Simulation summary

Q: What does sX-LDA give for ordered AgInSe$_{1.25}$S$_{0.75}$ in P1?
A: The computed band gap is 1.16 eV.

Q: What does an optimally tuned hybrid with spin-orbit coupling give for BiZrO$_{4}$ in P$\bar{1}$?
A: The computed band gap is 2.59 eV.

Q: What does DFT-HSE06 give for NbSe$_{2}$Cl$_{2}$ in P$\bar{1}$?
A: The computed band gap is 1.87 eV.

Q: What does TM give for ordered MgS$_{0.5}$Se$_{0.5}$ in I4$_{1}$/amd?
A: The computed band gap is 2.51 eV.

Q: What does DFT-HSE06 give for Mn3Cr3Sn2O16 in Cm?
A: The computed band gap is 2.12 eV.

Task: estimate the DFT-PBEsol result for HfNb$_{3}$Si$_{2}$Ge$_{2}$ in Pm (+2.4% shear strain between [001] and [010]).
Answer: computed band gap 0.00 eV

Q: What does DFT-HSE06 give for ordered Ga$_{0.5}$Al$_{0.5}$N in P3m1?
A: The computed band gap is 4.05 eV.

Task: estimate the HISS+SOC result for Ti4AuZn3 in P4/mmm.
Answer: computed band gap 0.00 eV

Q: What does mTASK give for ordered MgSe$_{0.125}$Te$_{0.875}$ in Pmm2 (+4.5% uniaxial strain along [010])?
A: The computed band gap is 4.57 eV.

Task: estimate the SG4 result for Al3PAs2 in I-4m2 (+1% biaxial strain in the (001) plane).
Answer: computed band gap 1.15 eV

Q: What does DFT-r2SCAN give for Ta$_{4}$MoFe$_{3}$ in Pmmm?
A: The computed band gap is 0.00 eV.

Task: estimate the r²SCAN+D3(BJ)-ATM result for ordered In$_{0.5}$Ga$_{0.5}$P$_{0.25}$As$_{0.75}$ in P3m1.
Answer: computed band gap 0.22 eV